{"formula": "AuPdIn", "sg": "C2/m", "xc": "r²SCAN+SOC", "volume of the unit cell [Å³]": 210.1, "number of atoms in the cell": 12, "volume per atom [Å³]": 17.51}
{"formula": "Zr2FeRh", "sg": "P4/mmm", "xc": "MACE-MPA-0 (machine-learned potential)", "volume of the unit cell [Å³]": 67.63, "number of formula units Z": 1}
{"formula": "CeGa", "sg": "Pm-3m", "xc": "r²SCAN", "volume of the unit cell [Å³]": 49.73, "number of atoms in the cell": 2}
{"formula": "ordered CsMgZn3As2.5P0.5", "sg": "Fmm2", "xc": "SevenNet-l3i5 (machine-learned potential)", "volume of the unit cell (64 atoms) [Å³]": 1582}
{"formula": "hexagonal diamond Si", "sg": "P63/mmc", "xc": "MACE-MPA-0 (machine-learned potential)", "volume of the unit cell [Å³]": 82.26, "number of atoms in the cell": 4}
{"formula": "Al2In2P3As", "sg": "R3m", "xc": "PET-OMat-S (machine-learned potential)", "volume of the unit cell (hexagonal axes) [Å³]": 580.8, "number of formula units Z": 3, "volume per atom [Å³]": 24.20}
{"formula": "Ga5P4Sb", "sg": "R3m", "xc": "GFN1-xTB (tight binding)", "volume of the unit cell (hexagonal axes) [Å³]": 710.7, "number of formula units Z": 3}
{"formula": "GaSc3N4", "sg": "Cmmm", "xc": "PBEsol", "volume of the unit cell [Å³]": 173.0, "number of formula units Z": 2, "volume per atom [Å³]": 10.81}